formula & space group & functional & result & measured \\
\hline
C16H15 & P-1 & r2SCAN+rVV10 shifted to the HSE06 gap & refractive index at long wavelengths 2.15; electronic permittivity 4.61; birefringence at long wavelengths 0.072; birefringence at 589 nm 2.423; onset of direct absorption at 1 per μm 1.42 eV & - \\
scheelite-type strontium chromate(VI) & - & r2SCAN shifted to the HSE06 gap & refractive index at long wavelengths 2.08; electronic permittivity 4.31; refractive index at 589 nm 2.16; birefringence at long wavelengths 0.044; birefringence at 589 nm 0.046; Abbe number 17 & SrCrO4 (P21/c): refractive index = 2.01 \\
BaZnTi2O6 & C2/c & r2SCAN shifted to the HSE06 gap & refractive index at long wavelengths 1.91; electronic permittivity 3.64; refractive index at 589 nm 1.95; birefringence at long wavelengths 0.082; birefringence at 589 nm 0.090; Abbe number 31 & - \\
PbPa2NpO8 & I-4m2 & r2SCAN shifted to the HSE06 gap & refractive index at long wavelengths 2.36; electronic permittivity 5.55; refractive index at 589 nm 2.49; birefringence at long wavelengths 0.010; birefringence at 589 nm 0.002; onset of direct absorption at 1 per μm 2.61 eV & - \\
LiSc2TaN4 & Fmm2 & r2SCAN shifted to the HSE06 gap & refractive index at long wavelengths 2.82; electronic permittivity 7.98; refractive index at 589 nm 3.10; birefringence at long wavelengths 0.113; birefringence at 589 nm 0.218; onset of direct absorption at 1 per μm 2.08 eV & - \\
YO2 & P-1 & r2SCAN shifted to the HSE06 gap & refractive index at long wavelengths 1.93; electronic permittivity 3.72; refractive index at 589 nm 2.02; birefringence at long wavelengths 0.142; birefringence at 589 nm 0.202; onset of direct absorption at 1 per μm 2.65 eV & - \\
Bi3InO7 & C2221 & r2SCAN shifted to the HSE06 gap & refractive index at long wavelengths 4.80; electronic permittivity 23.1; refractive index at 589 nm 2.13; birefringence at long wavelengths 4.019; birefringence at 589 nm 1.088; onset of direct absorption at 1 per μm 0.51 eV & - \\
Cu2ZnF6 & Pnnm & r2SCAN shifted to the HSE06 gap & refractive index at long wavelengths 1.54; electronic permittivity 2.37; refractive index at 589 nm 1.56; birefringence at long wavelengths 0.046; birefringence at 589 nm 0.047; Abbe number 41 & - \\
RbMgNpTe3 & Cmcm & r2SCAN+rVV10 shifted to the HSE06 gap & refractive index at long wavelengths 2.44; electronic permittivity 5.95; refractive index at 589 nm 2.80; birefringence at long wavelengths 0.278; birefringence at 589 nm 0.835; onset of direct absorption at 1 per μm 1.90 eV & - \\
CeZnPN & R-3m & r2SCAN shifted to the HSE06 gap & refractive index at long wavelengths 3.60; electronic permittivity 13.0; refractive index at 589 nm 4.74; birefringence at long wavelengths 0.271; birefringence at 589 nm 0.807; onset of direct absorption at 1 per μm 1.42 eV & - \\
ordered Ge0.5Si0.5 & C2/m & r2SCAN shifted to the HSE06 gap & refractive index at long wavelengths 3.54; electronic permittivity 12.6; refractive index at 589 nm 4.34; birefringence at long wavelengths 0.120; birefringence at 589 nm 0.563; onset of direct absorption at 1 per μm 1.88 eV & - \\
K3UI2Br6 & C2/m & r2SCAN+U shifted to the HSE06 gap & refractive index at long wavelengths 1.97; electronic permittivity 3.89; refractive index at 589 nm 1.32; birefringence at long wavelengths 0.257; birefringence at 589 nm 0.707; onset of direct absorption at 1 per μm 1.55 eV & - \\
Ba4AsPBr2 & P2/m & r2SCAN+rVV10 shifted to the HSE06 gap & refractive index at long wavelengths 2.34; electronic permittivity 5.49; refractive index at 589 nm 2.70; birefringence at long wavelengths 0.024; birefringence at 589 nm 0.039; onset of direct absorption at 1 per μm 1.81 eV & - \\
Ba3Nb6Si4O26 & P-62m & r2SCAN shifted to the HSE06 gap & refractive index at long wavelengths 2.00; electronic permittivity 4.02; refractive index at 589 nm 2.07; birefringence at long wavelengths 0.118; birefringence at 589 nm 0.142; Abbe number 22 & - \\
CsK5Ru2O9 & Pnma & r2SCAN shifted to the HSE06 gap & refractive index at long wavelengths 1.87; electronic permittivity 3.52; refractive index at 589 nm 2.03; birefringence at long wavelengths 0.113; birefringence at 589 nm 0.263; onset of direct absorption at 1 per μm 2.07 eV & - \\
CuAuS & Cmcm & r2SCAN shifted to the HSE06 gap & refractive index at long wavelengths 2.99; electronic permittivity 8.92; refractive index at 589 nm 3.48; birefringence at long wavelengths 0.696; birefringence at 589 nm 0.927; onset of direct absorption at 1 per μm 1.75 eV & - \\